Calculations on Sr2Co(BO3)2 (C2/m) with r2SCAN+U yield a highest spin moment in any atom-centred sphere of 2.63 μB.

Calculations on RhPdZnGe (rhodium palladium zinc germanide) (P4mm) with PET-OMat-S (machine-learned potential) yield a lowest zone-centre optic mode frequency (negative when imaginary) of 70.87 1/cm.

With r²SCAN, we obtain for Ca2Fe12As7 (calcium iron arsenide) (Pm) an average Bader volume of Ca of 12.3 Å3, an average Bader volume of Fe of 12.3 Å3 and an average Bader volume of As of 20.0 Å3.

With r2SCAN and r2SCAN+rVV10, we obtain for Ba2CaSe3 (barium calcium selenide) (P-3m1) a highest LO frequency of the IR-active modes of 233 1/cm.

With HSE, we obtain for the AlP(110)/cubic ZnS(110) heterojunction a valence-band offset (AlP minus ZnS) of 0.80 eV.

Calculations on V3C2P (P6_3/mmc) with r²SCAN yield a width of the hyperbolic frequency range of 0.00 eV and an interband ε2 averaged over 800–2500 nm of 34.

With LDA+SOC, we obtain for RhCu3 intermetallic (I4/mmm) a calculated E_gap of 0.00 eV.

Calculations on CdSnP2(110) deposited on KErTe2(10-11) with r2SCAN+rVV10 yield a separation work of 0.46 J/m², a smallest cross-interface atomic separation of 2.50 Å and an interfacial dipole of 1.27 eV.

Calculations on Cr2Co3 intermetallic (I4/mmm) (external pressure of 20 GPa) with r²SCAN (remark: doubtful) yield a total magnetic moment per atom of 0.44 Bohr magnetons per atom.

Calculations on mobile electrons in Zn4InAs3 (zinc indium arsenide) (R-3m) with HSE06 + SOC yield a Seebeck coefficient at 900 K and a carrier concentration of 1e+18 cm⁻³ of -18 uV/K, a Seebeck coefficient at 900 K and a carrier concentration of 1e+19 cm⁻³ of -18 uV/K, a Seebeck coefficient at 900 K and a carrier concentration of 1e+20 cm⁻³ of -20 uV/K and a Seebeck coefficient at 900 K and a carrier concentration of 1e+21 cm⁻³ of -33 uV/K.

With HSE06 + SOC, we obtain for Ag2GeTe3 (Cc) an intrinsic electrical conductivity in the most conductive direction divided by the relaxation time at 300 K of 0.0047 ×10¹⁸ per Ω m s, an intrinsic electrical conductivity in the most conductive direction divided by the relaxation time at 600 K of 0.19 ×10¹⁸ per Ω m s, an intrinsic electrical conductivity in the most conductive direction divided by the relaxation time at 900 K of 0.80 ×10¹⁸ per Ω m s, an undoped electrical conductivity normalised by relaxation time τ (second principal axis, 300 K) of 0.0029 ×10¹⁸ per Ω m s, an undoped electrical conductivity normalised by relaxation time τ (second principal axis, 600 K) of 0.12 ×10¹⁸ per Ω m s and an undoped electrical conductivity normalised by relaxation time τ (second principal axis, 900 K) of 0.50 ×10¹⁸ per Ω m s.

Calculations on Ca2MnTiO6 (P21/c) (at 600 K) with r2SCAN+U yield a phonon frequency at which cumulative κ_lat reaches 50% of the total of 96 1/cm and a phonon frequency at which cumulative κ_lat reaches 90% of the total of 343 1/cm.